{"formula": "monoclinic Ge1 Si9", "sg": "Cm", "xc": "MACE-MPA-0 (machine-learned potential)", "conventional cell volume [Å³]": 413.8, "number of formula units Z": 2}
{"formula": "rhombohedral B1 Zr1", "sg": "R-3m", "xc": "r2SCAN+rVV10", "cell volume V (hexagonal axes, 12 atoms) [Å³]": 165.8, "volume per atom [Å³]": 13.82}
{"formula": "SnTe2", "sg": "P63mc", "xc": "DFT (PBEsol)", "unit cell volume [Å³]": 180.4, "number of formula units Z": 2}
{"formula": "tetragonal As5 Ba2 Co4 Cu2", "sg": "I4/mmm", "xc": "DFT (PBE)", "conventional cell volume [Å³]": 484.1, "number of formula units Z": 2, "volume per atom [Å³]": 18.62}